Calculated properties

Task: estimate the HSE06 result for the Te_Si–Clᵢ complex in diamond cubic Si.
Answer: net spin moment (charge +1) 0 μB

Q: What does HSE06 give for C on N's site next to In on Ga's site in wurtzite GaN [P63mc]?
A: The net spin moment (charge 0) is 1 μB.

Task: estimate the HSE06 result for N on O's site next to Ta on Zr's site in monoclinic ZrO2 [P21/c].
Answer: net spin moment (charge +5) 1 μB, net spin moment (charge +3) 1 μB, net spin moment (charge 0) 0 μB and net spin moment (charge -1) 1 μB

Task: estimate the HSE06 result for the Zn_Al–Zr_Al complex in alpha-Al₂O₃ [R3̄c, rhombohedral].
Answer: net spin moment (charge +2) 2 μB, net spin moment (charge +1) 1 μB, net spin moment (charge 0) 0 μB and net spin moment (charge -1) 1 μB

Task: estimate the HSE06 result for the In_Hf–Sn_Hf complex in monoclinic HfO₂.
Answer: net spin moment (charge 0) 1 μB, net spin moment (charge -1) 0 μB and net spin moment (charge -3) 0 μB

Q: What does HSE06 give for the Al_Zn–P_Te complex in zinc blende ZnTe?
A: The net spin moment (charge 0) is 0 μB.

Q: What does HSE06 give for P on C's site next to interstitial C in 4H-SiC [P63mc]?
A: The net spin moment (charge +2) is 1 μB, the net spin moment (charge +1) is 0 μB and the net spin moment (charge -1) is 0 μB.

Q: What does HSE06 give for a Si_Sb center in zinc blende GaSb [F4̄3m, cubic]?
A: The net spin moment (charge -1) is 0 μB.

Task: estimate the HSE06 result for the Zn_Cu–V_O complex in cuprite Cu₂O.
Answer: net spin moment (charge +1) 0 μB, net spin moment (charge 0) 1 μB and net spin moment (charge -1) 0 μB

Q: What does HSE06 give for the Fe_Ga–Liᵢ complex in beta-Ga₂O₃ [C2/m, monoclinic]?
A: The net spin moment (charge +2) is 4 μB, the net spin moment (charge +1) is 5 μB and the net spin moment (charge 0) is 4 μB.

Task: estimate the HSE06 result for Mo on W's site next to a vacancy of Se in 2H-WSe2 [P63/mmc].
Answer: net spin moment (charge 0) 0 μB and net spin moment (charge -1) 1 μB

Q: What does HSE06 give for the Al_Zr–Y_Hf complex in ordered Hf₀.₅Zr₀.₅O₂ [Pc, monoclinic] (alloy with ordered site occupancy)?
A: The net spin moment (charge 0) is 0 μB and the net spin moment (charge -2) is 0 μB.